With HSE06, we obtain for P substituting for As (P(As)) (site 1 of 6) in trigonal Al4GaInAs6 (space group P3m1) (substitution level 1/24) a calculated largest Eg near the Fermi energy of 1.384 eV and a calculated occupied-unoccupied gap of 1.384 eV.
Calculations on antimony replacing lutetium in M-type lutetium orthotantalate (space group C2/c, #15) (substituted fraction x = 1/4) with HISS yield a calculated largest Eg near the Fermi energy of 4.406 eV and a calculated occupied-unoccupied gap of 4.406 eV.
With r2SCAN, we obtain for a neutral P interstitial (P(i)) in orthorhombic GaIn5P5As (space group Pmm2) (24-atom supercell) a calculated largest Eg near the Fermi energy of 0.706 eV and a calculated occupied-unoccupied gap of 0.000 eV.
Calculations on a neutral Cl vacancy (site 1 of 3) in TaCl4 (space group C2/m) (40-atom cell) with evGW@r2SCAN (remark: doubtful) yield a calculated largest Eg near the Fermi energy of 2.318 eV.